{"compound": "tetragonal BiOI", "space_group": "P4/nmm", "method": "r2SCANh", "volume of the unit cell (6 atoms) [Å³]": 153.1, "volume per atom [Å³]": 25.52}
{"compound": "Ni5Sn", "space_group": "Cmmm", "method": "SevenNet-l3i5 (machine-learned potential)", "volume of the unit cell [Å³]": 146.9, "number of formula units Z": 2}